{"compound": "spinel NiCr2O4", "space_group": "Fd-3m", "method": "optB86b-vdW", "net magnetization [μB/atom]": 0.14, "measured": "saturation moment per atom = 0.0471 μB (spinel, 4 K)"}
{"compound": "SiS2-type BeBr2", "method": "r2SCAN0", "calculated bandgap energy [eV]": 7.61}
{"compound": "Gd6WO12", "space_group": "R-3", "method": "r2SCAN", "average phonon frequency of the Gd atoms [cm-1]": 139, "average phonon frequency of the W atoms [cm-1]": 181, "average phonon frequency of the O atoms [cm-1]": 408}
{"compound": "Tm2ZnS4", "space_group": "Pnma", "method": "HSE06+D3", "formation energy per atom [eV atom⁻¹]": -1.97}
{"compound": "orthorhombic BaGa2Te4", "space_group": "Cccm", "system": "calculated at 600 K", "method": "r2SCAN+rVV10", "third-order anharmonic force in classically sampled thermal configurations as a percent of the harmonic force": 29, "percentage share of four-phonon interactions in the scattering of heat-conducting phonons": 14, "tunnelling contribution as a percentage of thermal conductivity": 11}
{"compound": "hexagonal Nb3InBi5", "space_group": "P6/mmm", "method": "r2SCAN+rVV10", "Nb 4d contribution to N(EF) in states per eV per Nb atom": 0.75, "In 5s contribution to N(EF) in states per eV per In atom": 0.022, "In 5p contribution to N(EF) in states per eV per In atom": 1.29, "Bi 6s contribution to N(EF) in states per eV per Bi atom": 0.032, "Bi 6p contribution to N(EF) in states per eV per Bi atom": 0.31}
{"compound": "monoclinic Ca4Pd2Au5", "space_group": "P2/m", "method": "r2SCAN", "spectral extent of optical hyperbolicity [eV]": 0.00, "⟨ε2^inter⟩ (800–2500 nm)": 25}
{"compound": "rutile SnO2", "system": "tin monovacancy", "method": "r2SCAN with HSE06 band edges", "ε(3-/4-) − Ev [eV]": 2.66, "Ec − ε(3-/4-) [eV]": 0.18}
{"compound": "orthorhombic Zr4Al11Ge", "space_group": "Pmmm", "method": "r2SCAN", "Zr 4d contribution to N(EF) in states per eV per Zr atom": 0.61, "Al 3p contribution to N(EF) in states per eV per Al atom": 0.12, "Ge 4s contribution to N(EF) in states per eV per Ge atom": 0.047, "Ge 4p contribution to N(EF) in states per eV per Ge atom": 0.25}
{"compound": "MoRuNi", "system": "slab cut parallel to the (010) plane, ca. 8 Å thick, in the ordered crystal's own setting, outermost Ni sites occupied by Co", "method": "PBEsol", "average nearest-neighbor distance [Å]": 2.508, "thickness between the outermost atoms [Å]": 6.245, "distance from a substituted site to the nearest host atom in the film [Å]": 2.473}
{"compound": "monoclinic Ba2Pd5B4", "space_group": "C2/m", "method": "r2SCAN", "volume [Å³/atom]": 16.4}
{"compound": "tetragonal Sr2SnO4", "space_group": "P42/ncm", "system": "-0.5% axial strain in the [001] direction", "method": "PBEsol", "volume [Å³/atom]": 14.8}
{"compound": "tetragonal SmNi2Ge2", "space_group": "I4/mmm", "system": "spin-orbit: if heavy", "method": "isotropic Eliashberg theory in r2SCAN", "Tc (iso. Eliashberg, r2SCAN, incl. any SOC correction) [K]": 0.7}
{"compound": "orthorhombic Cs2CrAs2", "space_group": "Ibam", "method": "HSE06", "calculated single-spin-channel band gap [eV]": 2.48}
{"compound": "cubic Ca12Zn6Al", "space_group": "Im-3", "method": "r2SCAN", "smallest zinc–zinc separation d_min [Å]": 2.53, "minimum calcium–zinc bond distance d_min [Å]": 3.00, "minimum calcium–aluminum bond distance d_min [Å]": 3.58}
{"compound": "rhombohedral Ti2Ta2NbC5", "space_group": "R3m", "method": "r2SCAN", "G-modulus [GPa]": 215, "Young's modulus E [GPa]": 521}
{"compound": "rhombohedral Bi3SbS6", "space_group": "R-3m", "system": "temperature: 900, bands: hse06, carriers: holes, doping: 19", "method": "perturbation theory (r2SCAN)", "high-frequency dielectric constant ε∞ used in the AMSET calculation": 12.5}
{"compound": "monoclinic C13H11CdCl2NO5", "space_group": "P21", "method": "r2SCAN+rVV10", "average electron effective mass [m₀]": 13.00}
{"compound": "Cu3InTiTe4", "space_group": "P21/m", "system": "Ti vacancy", "method": "r2SCAN+rVV10 with HSE06 band edges", "remark": "further charges may be stable; By its imaginary polar vibration the perfect crystal would distort at 0 K, and these numbers are for the undistorted form", "zero-phonon line energy E_ZPL for capture of an electron by the defect with charge 0 [eV]": 0.59, "reorganisation energy λ for electron capture by a centre of charge 0 [eV]": 0.38, "mean phonon energy Eph for capture of an electron by the 0 charge state [meV]": 9, "lower bound on the HR factor for electron capture at charge 0": 41.4, "classical energy barrier to non-radiative electron capture by the defect in charge state 0 [eV]": 0.03}
{"compound": "glassy Zr27Ti6.3O66.7", "method": "r2SCAN+rVV10", "remark": "a learned potential made the glass", "mass per unit volume [g/cm^3]": 5.23}
{"compound": "tetragonal Ni4PdPt4", "space_group": "I4/mmm", "method": "r2SCAN", "magnitude of the Ni spin magnetic moment with spin-orbit coupling [Bohr magnetons]": 0.99, "magnitude of the Pd spin magnetic moment with spin-orbit coupling [Bohr magnetons]": 0.34, "magnitude of the Pt spin magnetic moment with spin-orbit coupling [Bohr magnetons]": 0.35, "net μ_spin (SOC) [μB per formula unit]": 5.38}
{"compound": "orthorhombic BaTiO3", "system": "oxygen monovacancy, Wyckoff 4e, fractional coordinates (0.5, 0.24, 0.27), defect formation energy minimized over allowed chemical potentials", "method": "r2SCAN with HSE06 band edges", "remark": "further charges may be stable; By its imaginary polar vibration the perfect crystal would distort at 0 K, and these numbers are for the undistorted form", "formation energy E_f of the defect with charge +2 for a Fermi level at the top of the valence band [eV]": -6.38, "formation energy E_f of the defect with charge +1 for a Fermi level at the top of the valence band [eV]": -2.84}
{"compound": "trigonal Ac2O3", "space_group": "P-3m1", "method": "r2SCAN", "static dielectric constant ε0": 24.1}
{"compound": "FeRhO2(SO4)", "space_group": "P21/c", "method": "r2SCAN+U+rVV10", "calculated min. direct gap [eV]": 1.09}